With strained cells' levels (r2SCAN, without spin-orbit coupling), we obtain for tetragonal Al₂AsBi in I4̄2d an electrons' deformation potential of 1.8 eV.